DFT results

At the MACE-MPA-0 (machine-learned potential) level, a (010) slab of Al2 As2 Ga1 P1 [Imm2] (5.9 Å thick) shows a surface energy of 0.67 J/m². At the DFT-PBEsol level, the (100) surface of GdIr2Si2 [I4/mmm] (4.0 Å film) (remark: not the ground state) shows a surface energy of 2.24 J/m². At the DFT (r2SCAN) level, a (210) slab of barium tritelluride [P-421m] shows a surface energy of 0.34 J/m². At the HSEsol level, a (100) slab of magnesium telluride [P42/mnm] (3.9 Å thick) (remark: doubtful: it includes the strain energy of another functional's geometry) shows a surface energy of 0.27 J/m².